tetragonal CsRbK<sub>2</sub>Se<sub>2</sub> [P4mm]; DFT-LDA; volume of the conventional unit cell: 207.9 Å³; number of formula units Z: 1
hexagonal Ti<sub>2</sub>RhPdAl<sub>2</sub> [P-6m2]; r2SCAN meta-GGA; volume of the conventional unit cell: 89.46 Å³; number of atoms in the cell: 6
monoclinic K<sub>2</sub>Li<sub>2</sub>HfTe<sub>4</sub> [C2/m]; HSE06 hybrid DFT; volume of the conventional unit cell: 542.6 Å³; number of formula units Z: 2
tetragonal BeAg2VSe4 [I-4]; r2SCAN meta-GGA; volume of the conventional unit cell (Z = 2): 364.6 Å³; volume per atom: 22.79 Å³
Ba6Bi3O [Cmc21]; r²SCAN+rVV10; volume of the conventional unit cell: 1815 Å³; number of formula units Z: 4; volume per atom: 45.37 Å³
hcp cobalt; DFT (PBEsol); volume of the conventional unit cell (2 atoms): 20.62 Å³
monoclinic La<sub>2</sub>Y<sub>3</sub>Sn<sub>2</sub> [C2/m]; r2SCAN meta-GGA; volume of the conventional unit cell (Z = 2): 464.9 Å³; volume per atom: 33.21 Å³
orthorhombic TiSn<sub>3</sub>O<sub>8</sub> [Immm]; DFT (PBEsol); volume of the conventional unit cell: 282.3 Å³; number of formula units Z: 2
rhombohedral Ta<sub>2</sub>CoAl<sub>3</sub> [R-3m]; r2SCAN meta-GGA; volume of the conventional unit cell (hexagonal axes, Z = 3): 263.3 Å³
orthorhombic CSiO<sub>4</sub> [Cmmm]; MACE-MPA-0 (machine-learned potential) (remark: doubtful: it relaxed to a cell whose proportions differ from the given one's by over 8%); volume of the conventional unit cell (12 atoms): 110.1 Å³
hexagonal SnZnTe<sub>2</sub> [P6<sub>3</sub>mc]; rev-vdW-DF2; volume of the conventional unit cell (Z = 2): 268.4 Å³
tetragonal thorium orthosilicate [I4<sub>1</sub>/a]; HSE06 hybrid DFT; volume of the conventional unit cell: 287.0 Å³; number of atoms in the cell: 24
monoclinic LuBi<sub>3</sub>Mo<sub>4</sub>N<sub>12</sub> [C2]; r2SCAN meta-GGA; volume of the conventional unit cell (40 atoms): 623.5 Å³
B2 YRh [Pm-3m]; DFT-LDA; volume of the conventional unit cell: 37.70 Å³; number of formula units Z: 1
Rb2K2ZnP2 [R-3m]; PET-OMat-S (machine-learned potential); volume of the conventional unit cell (hexagonal axes, Z = 3): 780.6 Å³
rhombohedral CdHg<sub>3</sub>Zn<sub>3</sub>Te<sub>7</sub> [R3m]; r2SCAN meta-GGA; volume of the conventional unit cell (hexagonal axes): 1363 Å³; number of formula units Z: 3; volume per atom: 32.44 Å³
monoclinic BaCaLaN<sub>2</sub> [P2/m]; vdW-DF2; volume of the conventional unit cell (10 atoms): 264.1 Å³; volume per atom: 26.41 Å³
monoclinic LiV<sub>2</sub>(PO<sub>4</sub>)(P<sub>2</sub>O<sub>7</sub>) [C2]; r²SCAN+U; volume of the conventional unit cell: 786.8 Å³; number of atoms in the cell: 68
anatase hafnium dioxide [I4<sub>1</sub>/amd]; DFT (PBEsol); volume of the conventional unit cell (Z = 4): 165.1 Å³
1T-titanium ditelluride; r²SCAN+D3(BJ); volume of the conventional unit cell (Z = 1): 80.94 Å³; volume per atom: 26.98 Å³
orthorhombic NiFeCrO<sub>4</sub> [Imma]; r²SCAN+U; volume of the conventional unit cell (28 atoms): 287.0 Å³
LuScB2O6 [R-3]; HSE06 hybrid DFT; volume of the conventional unit cell (hexagonal axes, Z = 3): 320.1 Å³; volume per atom: 10.67 Å³
monoclinic CdHgMgO<sub>3</sub> [Cc]; PBEsol+D3(BJ); volume of the conventional unit cell (24 atoms): 352.9 Å³; volume per atom: 14.70 Å³
orthorhombic GaAl<sub>3</sub>BAs<sub>5</sub> [Imm2]; HSE06 hybrid DFT; volume of the conventional unit cell (Z = 2): 417.9 Å³
triclinic CuAg<sub>3</sub>Hg<sub>2</sub>Si<sub>2</sub>S<sub>8</sub> [P1]; HSE06 hybrid DFT; volume of the conventional unit cell (Z = 1): 348.1 Å³
monoclinic K<sub>4</sub>NiPdS<sub>4</sub> [C2/m]; DFT (PBEsol); volume of the conventional unit cell (20 atoms): 456.0 Å³; volume per atom: 22.80 Å³
tetragonal Hg<sub>2</sub>SnGeP<sub>4</sub> [I-4]; r²SCAN+D3(BJ)-ATM; volume of the conventional unit cell (16 atoms): 377.8 Å³; volume per atom: 23.61 Å³
Ba2TeO [P4/mmm]; PET-OMAD-S (machine-learned potential); volume of the conventional unit cell: 135.0 Å³; number of atoms in the cell: 4; volume per atom: 33.75 Å³
triclinic ZnTlAlSe<sub>3</sub>Te [P1]; DFT (PBEsol); volume of the conventional unit cell: 188.7 Å³; number of atoms in the cell: 7; volume per atom: 26.95 Å³
hexagonal Cs<sub>2</sub>KAs [P6<sub>3</sub>/mmc]; DFT (PBE); volume of the conventional unit cell (Z = 2): 369.3 Å³
rhombohedral HgBeS<sub>2</sub> [R3m]; r2SCAN meta-GGA; volume of the conventional unit cell (hexagonal axes): 236.4 Å³; number of atoms in the cell: 12
triclinic Mg<sub>2</sub>Ga<sub>2</sub>(CN<sub>2</sub>)<sub>5</sub> [P-1]; r²SCANh; volume of the conventional unit cell (Z = 1): 211.1 Å³